Q: What does r²SCAN give for Sn3GeO8 (Immm)?
A: The conduction-band effective mass is 0.23 m_0.

Task: estimate the r²SCAN+rVV10 result for Sn2Ge2SSe3 (Pm) ((4,4) superlattice).
Answer: conduction-band effective mass 0.29 m_0

Task: estimate the r²SCAN result for Mg2SnSiP4 (I-4) (remark: doubtful).
Answer: conduction-band effective mass 0.48 m_0

Task: estimate the HSE06 result for Ca5P8 (C2/m).
Answer: conduction-band effective mass 0.47 m_0

Q: What does r²SCAN+rVV10 give for Mg(H2SO4)2(HSO4)2 (P21/c)?
A: The conduction-band effective mass is 0.55 m_0.

Task: estimate the r²SCAN result for K3Tl2CaO6 (C2/m).
Answer: conduction-band effective mass 1.30 m_0

Task: estimate the HSE06 with spin-orbit coupling where it matters, over all directions result for trirutile ZnSb2O6.
Answer: conduction-band effective mass 0.27 m_0

Q: What does optPBE-vdW give for Cd2MnI2Cl4 (C2/m)?
A: The conduction-band effective mass is 0.59 m_0.

Q: What does r²SCAN give for Cu2CdGeS4 (Aem2)?
A: The conduction-band effective mass is 0.13 m_0.

Task: estimate the rVV10 result for ScClIBr (C2) (remark: doubtful).
Answer: conduction-band effective mass 1.51 m_0

Q: What does r²SCAN give for Ca7Cu17O24 (Pm)?
A: The conduction-band effective mass is 3.00 m_0.

Q: What does r²SCAN give for CaBi2O4 (C2/c)?
A: The conduction-band effective mass is 1.00 m_0.

Task: estimate the r²SCAN result for Cs2GeCl5Br (I4mm).
Answer: conduction-band effective mass 0.63 m_0

Task: estimate the LDA result for Li3AsO4 (P-43n) ((001) plane strained biaxially by +3%).
Answer: conduction-band effective mass 0.57 m_0

Task: estimate the LMBJ result for CsMgAs (P4/nmm).
Answer: conduction-band effective mass 0.41 m_0

Q: What does r²SCAN give for Li3US4 (I4/mmm)?
A: The conduction-band effective mass is 4.50 m_0.

Task: estimate the GGA-PBEsol result for TlAl3P4 (P3m1).
Answer: conduction-band effective mass 0.38 m_0

Q: What does r²SCAN give for CsCu2F7 (C2/c)?
A: The conduction-band effective mass is 27.00 m_0.

Task: estimate the r²SCAN result for Er2B2O5Cl2 (Pbam).
Answer: conduction-band effective mass 1.40 m_0

Q: What does r²SCAN+rVV10 give for Rb3VO3Se (R3c)?
A: The conduction-band effective mass is 12.00 m_0.

Task: estimate the LDA result for Ca2OPo (P4/nmm).
Answer: conduction-band effective mass 0.29 m_0

Q: What does r²SCAN+rVV10 give for C12H15N3S2 (Cc)?
A: The conduction-band effective mass is 15.00 m_0.

Task: estimate the HSE06 result for AsNO (I212121).
Answer: conduction-band effective mass 0.49 m_0

Task: estimate the HSE06 result for AgLiCdSiS4 (I-4).
Answer: conduction-band effective mass 0.27 m_0